Q: What does r2SCAN give for Mn2CoAl in F-43m?
A: The density is 6.54 g/cm³, the cohesive energy is 3.98 eV/atom and the states at Fermi level is 0.22 per eV per atom.

Q: What does r²SCAN+rVV10 give for ThPd2 in I4/mmm?
A: The volume is 20.6 Å³ per atom.

Task: estimate the r²SCANh result for As4Cd3Li4Zn in P-43m, no. 215 (remark: doubtful: it includes the strain energy of another functional's geometry).
Answer: energy of mixing from LiZnAs and LiCdAs in the F-43m structure 6.024 meV/atom

Q: What does rev-vdW-DF2 give for a sheet of Cl4FeNi in C2/m, no. 12 (2 layers)?
A: The cleavage energy is 0.25 J/m².

Q: What does DD-r²SCANH with spin-orbit coupling give for GaO6SbZn2 in R3, no. 146?
A: The computed band gap is 4.46 eV.

Q: What does r²SCAN+rVV10 give for H4Si5 in Imma, no. 74?
A: The electrons' least distance to the next band, among the states near their edge is 0.37 eV, the holes' least distance to the next band, among the states near their edge is 0.26 eV, the distance from the electrons' edge to the other spin's is 0.00 eV and the distance from the holes' edge to the other spin's is 0.00 eV.

Task: estimate the PBEsol result for ClNSc2 in P6_3/mmc, no. 194.
Answer: phonon-limited resistivity at 300 K along the best direction 15.71 μΩ cm, ratio of the highest to the lowest resistivity by direction 2.68, phonon-limited resistivity at 77 K by Ziman's formula 1.32 μΩ cm, rise of the phonon-limited resistivity with temperature at 300 K 0.437 % per K, Drude lifetime of the electrons at 300 K 27.3 fs and plasma energy in PBEsol 3.01 eV

Task: estimate the r2SCAN result for BiGdIn in Cmcm, no. 63.
Answer: density 8.93 g/cm³, energy above competing phases 79 meV/atom, cohesive energy 3.56 eV/atom and states at Fermi level 0.31 per eV per atom

Task: estimate the r2SCAN result for CuAlBr4 in P-42c.
Answer: density 3.87 g/cm³, energy above competing phases -33 meV/atom and cohesive energy 3.12 eV/atom

Task: estimate the r²SCAN+rVV10 result for AsMn4RbSe3 in Cmcm, no. 63.
Answer: density 4.16 g/cm³, energy above competing phases 40 meV/atom and cohesive energy 3.75 eV/atom

Task: estimate the r2SCAN result for CuSe7SnTb3 in P6_3, no. 173 (remark: 4f moments left out).
Answer: magnetic moment 0.00 μB per atom

Task: estimate the HSE06 result for SrSb2O4 in C2/c.
Answer: computed least direct gap 3.30 eV

Task: estimate the r2SCAN result for InNb6Rh in Pm-3, no. 200.
Answer: magnetic moment 0.00 μB per atom

Experimentally, HgS (F-43m) has a linear thermal expansion coefficient of 7.7 10⁻⁶/K (zincblende, 300 K).
Task: estimate the PBEsol result for β-HgS in F-43m (remark: doubtful).
Answer: mean linear thermal expansion coefficient at 300 K 2.241 10⁻⁶/K

Task: estimate the r2SCAN result for FGdO4Yb3 in R3m, no. 160.
Answer: density 10.01 g/cm³, energy above competing phases 102 meV/atom and cohesive energy 5.87 eV/atom

Task: estimate the PBEsol+DMFT at 600 K with a fixed double counting, paramagnetic result for MnSi3Ti4 in I4/mcm, no. 140 (double counting: fixed, kelvin: 600).
Answer: paramagnet's gap by DMFT 0.0 eV, mass enhancement by DMFT 1.7, electronic heat capacity coefficient γ by DMFT, per formula unit 32.9 mJ/(mol K²), paramagnet's largest lasting local moment along one axis by DMFT 1.4 μB and largest instantaneous local moment along one axis by DMFT 2.40 μB

Task: estimate the PBE result for Sr2TiMnO6 in Fm-3m (remark: doubtful: it includes the strain energy of another functional's geometry).
Answer: formation energy -2.92 eV per atom

Q: What does r²SCAN+D4 give for (C2HN3Cl2)(Cl2) in P-1, no. 2?
A: The density is 1.99 g/cm³ and the energy above competing phases is 201 meV/atom.

Task: estimate the r2SCAN result for Cs2Se3Zr in Cmcm, no. 63.
Answer: computed band gap 1.75 eV

Q: What does r2SCAN give for Al2Ge2Sc in P-3m1, no. 164?
A: The formation energy is -0.38 eV per atom.

Task: estimate the PBE result for F6LiNiV in P4_2nm, no. 102.
Answer: largest atomic moment 1.58 μB and magnetisation 0.00 T

Q: What does PBEsol give for GaAl2P3 in Imm2 (on the lattice of GaAl2As3)?
A: The mean distance to the nearest neighbour is 2.457 Å and the mean distance from the P site to its 4 nearest neighbours is 2.458 Å.

Q: What does a calculation of masses (PBEsol's bands fitted to HSE06's, without spin-orbit coupling) give for Ca3PCl3 in Pm-3m?
A: The complexity factor of the electrons in HSE06 is 3.7, the density-of-states mass of the electrons in HSE06 is 1.26 mₑ, the electron mass in HSE06, in the lightest direction is 0.53 mₑ, the electron mass in HSE06, in the heaviest direction is 0.53 mₑ, the least vertical distance from the electrons' band to the next, near its edge, in HSE06 is 0.00 eV and the assured complexity factor of the electrons in HSE06 is 3.7.

Q: What does SevenNet-0 (machine-learned potential) give for BaCOSi in P3m1, no. 156?
A: The volume is 16.3 Å³ per atom.